First-principles data

* orthorhombic intermetallic Nb₅Mo (Cmmm, No. 65): r²SCAN conventional cell volume 210.8 Å³, number of atoms in the cell 12
* Zr2CN (P4/mmm): PET-OMat-S (machine-learned potential) cell volume V 50.32 Å³, number of atoms in the cell 4